Computed values

| Crystal | Symmetry | Case | Functional | Remark | Result |
|---|---|---|---|---|---|
| NiAs-type CrTe | - | - | DFT (r2SCAN) | - | heat capacity at constant volume (50 K) 22.0 J/(mol K); heat capacity at constant volume (100 K) 38.8 J/(mol K); heat capacity at constant volume (200 K) 46.6 J/(mol K); heat capacity at constant volume (298 K) 48.4 J/(mol K); heat capacity at constant volume (600 K) 49.6 J/(mol K); heat capacity at constant volume (1000 K) 49.8 J/(mol K) |
| AgBiGeTe₃ | P2₁/m, monoclinic | - | r²SCAN+rVV10 | - | formation energy relative to the convex hull 91 meV per atom; cohesive energy (E_coh) 2.95 eV/atom; density of states at the Fermi level 0.05 per eV per atom; bare electronic specific heat coefficient γ 0.78 mJ/(mol K²); volumetric mass density 7.43 g cm⁻³; E_form (SOC) -0.047 eV/atom |
| Dy5Tl3 | I4/mcm | - | DFT (r2SCAN) | 4f levels left out | formation energy relative to the convex hull 30 meV per atom; density of states at the Fermi level 0.54 per eV per atom; bare electronic specific heat coefficient γ 10.24 mJ/(mol K²); volumetric mass density 10.33 g cm⁻³; E_form (SOC) -0.467 eV/atom |
| ScNiAuZn | F-43m, cubic | - | DFT (r2SCAN) | - | formation energy relative to the convex hull 116 meV per atom; cohesive energy (E_coh) 3.86 eV/atom; density of states at the Fermi level 0.50 per eV per atom; bare electronic specific heat coefficient γ 4.72 mJ/(mol K²); volumetric mass density 9.83 g cm⁻³; E_form (SOC) -0.482 eV/atom |
| Sc₂RuGa₈ | P4/mmm, tetragonal | - | DFT (r2SCAN) | - | formation energy relative to the convex hull 10 meV per atom; cohesive energy (E_coh) 3.86 eV/atom; density of states at the Fermi level 0.27 per eV per atom; bare electronic specific heat coefficient γ 7.0 mJ/(mol K²); volumetric mass density 6.70 g cm⁻³ |
| Ga4AsSb3 | P-4m2 | - | DFT (r2SCAN) | - | min. optical phonon freq. at Γ (imag. as negative) 60.19 cm⁻¹; orientation-averaged linear thermal expansion coefficient α_L(300 K) 6.758 ppm/°C; thermodynamic Grüneisen parameter γ_th at 300 K 0.818; C_p(300 K) 190.16 J/(mol K); S at 298.15 K 291.92 J/(mol K) |
| IrCu₂Zn₅ | I4/mmm, tetragonal | - | DFT (r2SCAN) | - | formation energy relative to the convex hull 20 meV per atom; cohesive energy (E_coh) 2.97 eV/atom; density of states at the Fermi level 0.26 per eV per atom; bare electronic specific heat coefficient γ 4.88 mJ/(mol K²); volumetric mass density 10.31 g cm⁻³; E_form (SOC) -0.177 eV/atom |
| Zn₂Be₃Si₅N₁₀ | I-4, tetragonal | - | r²SCAN, harmonic, at constant volume | - | harmonic heat capacity at 298 K by r2SCAN 278 J/(mol K) |
| Cu₅ZnGe | C2/c, monoclinic | - | DFT (r2SCAN) | - | formation energy relative to the convex hull 56 meV per atom; cohesive energy (E_coh) 3.53 eV/atom; density of states at the Fermi level 0.26 per eV per atom; bare electronic specific heat coefficient γ 4.34 mJ/(mol K²); volumetric mass density 8.58 g cm⁻³ |
| HfSnO₄ | Cmmm, orthorhombic | - | r²SCAN, harmonic | - | upper-to-lower edge frequency ratio of the lowest phonon band gap (r2SCAN, 1 if no gap) 1; zero-point energy (ZPE) calculated with r2SCAN 68.1 meV per atom; S_vib(298 K, r2SCAN) 113.4 J/(mol K) |
| Ti₂RuZn | P4/mmm, tetragonal | - | PBEsol+DMFT | - | electronic heat capacity coefficient 4.372 mJ/(mol K²) |
| ZnMnIn₄S₈ | Cm, monoclinic | - | r²SCAN+rVV10 | - | heat capacity at constant volume (50 K) 98 J/(mol K); heat capacity at constant volume (100 K) 195 J/(mol K); heat capacity at constant volume (200 K) 288 J/(mol K); heat capacity at constant volume (298 K) 319 J/(mol K); heat capacity at constant volume (600 K) 342 J/(mol K); heat capacity at constant volume (1000 K) 346 J/(mol K) |
| Ti6Co7Al16 | Fm-3m | - | DFT (r2SCAN) | - | formation energy relative to the convex hull 23 meV per atom; cohesive energy (E_coh) 4.58 eV/atom; density of states at the Fermi level 0.62 per eV per atom; bare electronic specific heat coefficient γ 42.0 mJ/(mol K²); volumetric mass density 4.71 g cm⁻³ |
| Sr₂Pd₄Sb₃As | P-4m2, tetragonal | - | DFT (r2SCAN) | - | formation energy relative to the convex hull 12 meV per atom; cohesive energy (E_coh) 3.88 eV/atom; density of states at the Fermi level 0.43 per eV per atom; bare electronic specific heat coefficient γ 10.0 mJ/(mol K²); volumetric mass density 7.63 g cm⁻³; E_form (SOC) -0.822 eV/atom |
| La₄ZnSi | F-43m, cubic | - | DFT (r2SCAN) | - | formation energy relative to the convex hull 106 meV per atom; cohesive energy (E_coh) 3.96 eV/atom; density of states at the Fermi level 0.81 per eV per atom; bare electronic specific heat coefficient γ 11.40 mJ/(mol K²); volumetric mass density 5.84 g cm⁻³ |
| Mn₃Ni₂ | P4/mmm, tetragonal | - | DFT (r2SCAN) | - | vibrational entropy at 50 K 7.0 J/(mol K); vibrational entropy at 100 K 36.5 J/(mol K); vibrational entropy at 200 K 98.0 J/(mol K); vibrational entropy at 298 K 142.0 J/(mol K); vibrational entropy at 600 K 225.5 J/(mol K); vibrational entropy at 1000 K 288.5 J/(mol K) |
| VSnS3Se | P3m1 | - | PBEsol+DMFT | - | electronic heat capacity coefficient 38.850 mJ/(mol K²) |
| Ni₅AuSn₆ | R-3, rhombohedral | -0.75% equibiaxial strain in (0001) | PBEsol+DMFT | - | electronic heat capacity coefficient 14.90 mJ/(mol K²) |
| YMn6As4 | P-6m2 | - | DFT (r2SCAN) | - | formation energy relative to the convex hull 59 meV per atom; cohesive energy (E_coh) 3.75 eV/atom; density of states at the Fermi level 0.39 per eV per atom; bare electronic specific heat coefficient γ 10.2 mJ/(mol K²); volumetric mass density 6.45 g cm⁻³ |
| Ca4Mg3Zn | P4/mmm | - | DFT (r2SCAN) | - | formation energy relative to the convex hull 26 meV per atom; cohesive energy (E_coh) 1.98 eV/atom; density of states at the Fermi level 0.73 per eV per atom; bare electronic specific heat coefficient γ 13.68 mJ/(mol K²); volumetric mass density 2.10 g cm⁻³ |
| Sc₅Zr₄N₁₀ | C2/m, monoclinic | - | DFT (r2SCAN) | - | formation energy relative to the convex hull 45 meV per atom; cohesive energy (E_coh) 6.77 eV/atom; density of states at the Fermi level 0.12 per eV per atom; bare electronic specific heat coefficient γ 5.3 mJ/(mol K²); volumetric mass density 5.25 g cm⁻³ |
| BiScRuO₆ | P-31c, trigonal | - | DFT (r2SCAN) | - | formation energy relative to the convex hull 46 meV per atom; cohesive energy (E_coh) 5.12 eV/atom; density of states at the Fermi level 0.12 per eV per atom; bare electronic specific heat coefficient γ 2.61 mJ/(mol K²); volumetric mass density 6.64 g cm⁻³; E_form (SOC) -1.766 eV/atom |
| Sr₄SeTe₃ | Cmmm, orthorhombic | - | PET-OMAD-S (machine-learned potential) | - | min. optical phonon freq. at Γ (imag. as negative) 49.62 cm⁻¹; orientation-averaged linear thermal expansion coefficient α_L(300 K) 17.45 ppm/°C; thermodynamic Grüneisen parameter γ_th at 300 K 1.667; C_p(300 K) 200.56 J/(mol K); S at 298.15 K 358.32 J/(mol K) |
| CoNi₄Ir | P-1, triclinic | - | DFT (r2SCAN) | - | formation energy relative to the convex hull 17 meV per atom; cohesive energy (E_coh) 5.08 eV/atom; density of states at the Fermi level 0.82 per eV per atom; bare electronic specific heat coefficient γ 11.52 mJ/(mol K²); volumetric mass density 11.86 g cm⁻³; E_form (SOC) -0.001 eV/atom |